First-principles data

monoclinic GaPt3Ba3 (C2/m) | r2SCAN meta-GGA | Fermi-level DOS including spin-orbit effects: 0.43 per eV per atom